Ti<sub>2</sub>V<sub>2</sub>C<sub>7</sub>S<sub>8</sub> (space group P3), double counting: fixed, bands: r2scan, kelvin: 600 by r²SCAN+DMFT at 600 K with a fixed double counting, paramagnetic -> paramagnet's gap by DMFT 0.0 eV, mass enhancement by DMFT 1.49, electronic heat capacity coefficient γ by DMFT, per formula unit 27.7 mJ/(mol K²), paramagnet's largest lasting local moment along one axis by DMFT 0.52 μB, largest instantaneous local moment along one axis by DMFT 1.80 μB
Lu<sub>2</sub>Fe<sub>4</sub>GeSiC<sub>2</sub> (space group Amm2), double counting: fixed, bands: pbesol, kelvin: 600 by PBEsol+DMFT at 600 K with a fixed double counting, paramagnetic -> paramagnet's gap by DMFT 0.0 eV, mass enhancement by DMFT 1.93, electronic heat capacity coefficient γ by DMFT, per formula unit 61.6 mJ/(mol K²), paramagnet's largest lasting local moment along one axis by DMFT 0.68 μB, largest instantaneous local moment along one axis by DMFT 1.84 μB
LaCoSi (space group P4/nmm), double counting: fixed, kelvin: 600 by PBEsol+DMFT at 600 K with a fixed double counting, paramagnetic -> paramagnet's gap by DMFT 0.0 eV, mass enhancement by DMFT 1.60, electronic heat capacity coefficient γ by DMFT, per formula unit 11.5 mJ/(mol K²), paramagnet's largest lasting local moment along one axis by DMFT 0.30 μB, largest instantaneous local moment along one axis by DMFT 1.43 μB
Fe<sub>3</sub>CoAl<sub>4</sub> (space group I4/mmm), double counting: fixed, bands: r2scan, kelvin: 600 by r²SCAN+DMFT at 600 K with a fixed double counting, paramagnetic -> paramagnet's gap by DMFT 0.0 eV, paramagnet's largest lasting local moment along one axis by DMFT 0.87 μB, largest instantaneous local moment along one axis by DMFT 1.80 μB